Calculated properties

| Crystal | Symmetry | Case | Theory | Remark | Result |
|---|---|---|---|---|---|
| rhombohedral CaBi2HfO6 | #146 | hole carriers | r2SCAN+SOC | The holes are so heavy that they may hop rather than move in bands, which the calculation assumes | thermopower at 600 K for a doping level of 1e+18 cm⁻³ 829 μV K⁻¹; thermopower at 600 K for a doping level of 1e+19 cm⁻³ 631 μV K⁻¹; thermopower at 600 K for a doping level of 1e+20 cm⁻³ 432 μV K⁻¹; thermopower at 600 K for a doping level of 1e+21 cm⁻³ 232 μV K⁻¹ |
| monoclinic La2Te4O11 | #15 | hole carriers | HSE06+SOC | - | thermopower at 600 K for a doping level of 1e+18 cm⁻³ 669 μV K⁻¹; thermopower at 600 K for a doping level of 1e+19 cm⁻³ 471 μV K⁻¹; thermopower at 600 K for a doping level of 1e+20 cm⁻³ 276 μV K⁻¹; thermopower at 600 K for a doping level of 1e+21 cm⁻³ 108 μV K⁻¹ |
| orthorhombic KCuThS3 | #63 | hole carriers | r2SCAN+SOC | - | thermopower at 600 K for a doping level of 1e+18 cm⁻³ 758 μV K⁻¹; thermopower at 600 K for a doping level of 1e+19 cm⁻³ 560 μV K⁻¹; thermopower at 600 K for a doping level of 1e+20 cm⁻³ 364 μV K⁻¹; thermopower at 600 K for a doping level of 1e+21 cm⁻³ 184 μV K⁻¹ |
| diaspore (AlO(OH)) | Pnma | holes | r2SCAN+SOC | - | thermopower at 600 K for a doping level of 1e+18 cm⁻³ 739 μV K⁻¹; thermopower at 600 K for a doping level of 1e+19 cm⁻³ 541 μV K⁻¹; thermopower at 600 K for a doping level of 1e+20 cm⁻³ 344 μV K⁻¹; thermopower at 600 K for a doping level of 1e+21 cm⁻³ 163 μV K⁻¹ |
| tetragonal TmAgTe2 | - | hole carriers | r2SCAN+SOC | The undoped crystal's own electrons and holes change the coefficient by 10 μV/K or more up to 10¹⁸ per cm³ at 900 K, and the second set's often at heavier doping and lower temperature too. Those values hang on the gap, and on giving electrons and holes the same relaxation time. r2SCAN usually makes a gap too narrow. In the DFT code and without spin-orbit coupling, HSE06 gives these bands a gap of 1.40 eV | thermopower at 600 K for a doping level of 1e+18 cm⁻³ 532 μV K⁻¹; thermopower at 600 K for a doping level of 1e+19 cm⁻³ 339 μV K⁻¹; thermopower at 600 K for a doping level of 1e+20 cm⁻³ 172 μV K⁻¹; thermopower at 600 K for a doping level of 1e+21 cm⁻³ 71 μV K⁻¹ |
| orthorhombic Zn2VN3 | #36 | hole carriers | HSE06+SOC | - | thermopower at 600 K for a doping level of 1e+18 cm⁻³ 678 μV K⁻¹; thermopower at 600 K for a doping level of 1e+19 cm⁻³ 480 μV K⁻¹; thermopower at 600 K for a doping level of 1e+20 cm⁻³ 286 μV K⁻¹; thermopower at 600 K for a doping level of 1e+21 cm⁻³ 122 μV K⁻¹ |
| Mg3CdTe4 | P-4m2 | holes | r2SCAN+SOC | - | thermopower at 600 K for a doping level of 1e+18 cm⁻³ 621 μV K⁻¹; thermopower at 600 K for a doping level of 1e+19 cm⁻³ 424 μV K⁻¹; thermopower at 600 K for a doping level of 1e+20 cm⁻³ 232 μV K⁻¹; thermopower at 600 K for a doping level of 1e+21 cm⁻³ 86 μV K⁻¹ |
| rhombohedral Sb2SiTe4 | #166 | conduction electrons | HSE06+SOC | - | thermopower at 600 K for a doping level of 1e+19 cm⁻³ -232 μV K⁻¹; thermopower at 600 K for a doping level of 1e+20 cm⁻³ -155 μV K⁻¹; thermopower at 600 K for a doping level of 1e+21 cm⁻³ -108 μV K⁻¹ |
| triclinic AgBiP2S6 | #2 | hole carriers | HSE06+SOC | - | thermopower at 600 K for a doping level of 1e+18 cm⁻³ 677 μV K⁻¹; thermopower at 600 K for a doping level of 1e+19 cm⁻³ 478 μV K⁻¹; thermopower at 600 K for a doping level of 1e+20 cm⁻³ 280 μV K⁻¹; thermopower at 600 K for a doping level of 1e+21 cm⁻³ 89 μV K⁻¹ |
| rhombohedral Sb2Se3 (diantimony triselenide) | #167 | hole carriers | HSE06+SOC | - | thermopower at 600 K for a doping level of 1e+18 cm⁻³ 75 μV K⁻¹; thermopower at 600 K for a doping level of 1e+19 cm⁻³ 216 μV K⁻¹; thermopower at 600 K for a doping level of 1e+20 cm⁻³ 78 μV K⁻¹ |
| cubic Sr6ZrO8 | #225 | hole carriers | HSE06+SOC | - | thermopower at 600 K for a doping level of 1e+18 cm⁻³ 845 μV K⁻¹; thermopower at 600 K for a doping level of 1e+19 cm⁻³ 647 μV K⁻¹; thermopower at 600 K for a doping level of 1e+20 cm⁻³ 449 μV K⁻¹; thermopower at 600 K for a doping level of 1e+21 cm⁻³ 252 μV K⁻¹ |
| orthorhombic Cd2OS | #36 | conduction electrons | HSE06+SOC | - | thermopower at 600 K for a doping level of 1e+18 cm⁻³ -346 μV K⁻¹; thermopower at 600 K for a doping level of 1e+19 cm⁻³ -164 μV K⁻¹; thermopower at 600 K for a doping level of 1e+20 cm⁻³ -51 μV K⁻¹ |
| monoclinic LaCuS2 | #14 | hole carriers | r2SCAN+SOC | - | thermopower at 600 K for a doping level of 1e+18 cm⁻³ 580 μV K⁻¹; thermopower at 600 K for a doping level of 1e+19 cm⁻³ 384 μV K⁻¹; thermopower at 600 K for a doping level of 1e+20 cm⁻³ 203 μV K⁻¹; thermopower at 600 K for a doping level of 1e+21 cm⁻³ 98 μV K⁻¹ |
| monoclinic Ag2HgGeTe2Se2 | #5 | conduction electrons | r2SCAN+SOC | The undoped crystal's own electrons and holes change the coefficient by 10 μV/K or more up to 10¹⁸ per cm³ at 600 K and up to 10¹⁹ at 900 K, and the second set's often at heavier doping and lower temperature too. Those values hang on the gap, and on giving electrons and holes the same relaxation time. r2SCAN usually makes a gap too narrow. HSE06 gives these bands a gap of 0.46 eV | thermopower at 600 K for a doping level of 1e+18 cm⁻³ -146 μV K⁻¹; thermopower at 600 K for a doping level of 1e+19 cm⁻³ -166 μV K⁻¹; thermopower at 600 K for a doping level of 1e+20 cm⁻³ -117 μV K⁻¹ |
| rhombohedral RbBrF6 (rubidium hexafluoridobromate(V)) | #166 | conduction electrons | r2SCAN+SOC | The electrons are so heavy that they may hop rather than move in bands, which the calculation assumes | thermopower at 600 K for a doping level of 1e+18 cm⁻³ -818 μV K⁻¹; thermopower at 600 K for a doping level of 1e+19 cm⁻³ -619 μV K⁻¹; thermopower at 600 K for a doping level of 1e+20 cm⁻³ -421 μV K⁻¹; thermopower at 600 K for a doping level of 1e+21 cm⁻³ -220 μV K⁻¹ |
| hexagonal Ca2CuZn2P3 | #194 | conduction electrons | HSE06+SOC | - | thermopower at 600 K for a doping level of 1e+18 cm⁻³ -671 μV K⁻¹; thermopower at 600 K for a doping level of 1e+19 cm⁻³ -474 μV K⁻¹; thermopower at 600 K for a doping level of 1e+20 cm⁻³ -280 μV K⁻¹; thermopower at 600 K for a doping level of 1e+21 cm⁻³ -107 μV K⁻¹ |
| SrCaB5O9Cl·H2O | P1 | holes | r2SCAN+SOC | - | thermopower at 600 K for a doping level of 1e+18 cm⁻³ 758 μV K⁻¹; thermopower at 600 K for a doping level of 1e+19 cm⁻³ 560 μV K⁻¹; thermopower at 600 K for a doping level of 1e+20 cm⁻³ 361 μV K⁻¹; thermopower at 600 K for a doping level of 1e+21 cm⁻³ 160 μV K⁻¹ |
| K2PdP2 | Cmcm | electrons | HSE06+SOC | - | thermopower at 600 K for a doping level of 1e+18 cm⁻³ -781 μV K⁻¹; thermopower at 600 K for a doping level of 1e+19 cm⁻³ -583 μV K⁻¹; thermopower at 600 K for a doping level of 1e+20 cm⁻³ -385 μV K⁻¹; thermopower at 600 K for a doping level of 1e+21 cm⁻³ -191 μV K⁻¹ |
| åkermanite (dicalcium magnesium disilicate) | - | hole carriers | HSE06+SOC | - | thermopower at 600 K for a doping level of 1e+18 cm⁻³ 829 μV K⁻¹; thermopower at 600 K for a doping level of 1e+19 cm⁻³ 631 μV K⁻¹; thermopower at 600 K for a doping level of 1e+20 cm⁻³ 433 μV K⁻¹; thermopower at 600 K for a doping level of 1e+21 cm⁻³ 236 μV K⁻¹ |
| SrMo2O4(AsO4)2 | P21/c | holes | r2SCAN+SOC | The holes are so heavy that they may hop rather than move in bands, which the calculation assumes | thermopower at 600 K for a doping level of 1e+18 cm⁻³ 801 μV K⁻¹; thermopower at 600 K for a doping level of 1e+19 cm⁻³ 603 μV K⁻¹; thermopower at 600 K for a doping level of 1e+20 cm⁻³ 404 μV K⁻¹; thermopower at 600 K for a doping level of 1e+21 cm⁻³ 203 μV K⁻¹ |
| tetragonal CaGaAlSe4 | #125 | conduction electrons | HSE06+SOC | - | thermopower at 600 K for a doping level of 1e+18 cm⁻³ -577 μV K⁻¹; thermopower at 600 K for a doping level of 1e+19 cm⁻³ -381 μV K⁻¹; thermopower at 600 K for a doping level of 1e+20 cm⁻³ -204 μV K⁻¹; thermopower at 600 K for a doping level of 1e+21 cm⁻³ -87 μV K⁻¹ |
| 1T-zirconium(IV) selenide | - | hole carriers | HSE06+SOC | - | thermopower at 600 K for a doping level of 1e+18 cm⁻³ 573 μV K⁻¹; thermopower at 600 K for a doping level of 1e+19 cm⁻³ 379 μV K⁻¹; thermopower at 600 K for a doping level of 1e+20 cm⁻³ 194 μV K⁻¹; thermopower at 600 K for a doping level of 1e+21 cm⁻³ 60 μV K⁻¹ |
| trigonal SrHfTeO6 | #163 | hole carriers | r2SCAN+SOC | - | thermopower at 600 K for a doping level of 1e+18 cm⁻³ 793 μV K⁻¹; thermopower at 600 K for a doping level of 1e+19 cm⁻³ 595 μV K⁻¹; thermopower at 600 K for a doping level of 1e+20 cm⁻³ 397 μV K⁻¹; thermopower at 600 K for a doping level of 1e+21 cm⁻³ 202 μV K⁻¹ |
| Mg5Se4S | Immm | electrons | HSE06+SOC | - | thermopower at 600 K for a doping level of 1e+18 cm⁻³ -524 μV K⁻¹; thermopower at 600 K for a doping level of 1e+19 cm⁻³ -327 μV K⁻¹; thermopower at 600 K for a doping level of 1e+20 cm⁻³ -145 μV K⁻¹ |